DFT results

* Pb2Sn2Se3Te (Pmm2): r2SCAN meta-GGA cell volume V 239.8 Å³, number of formula units Z 1, volume per atom 29.98 Å³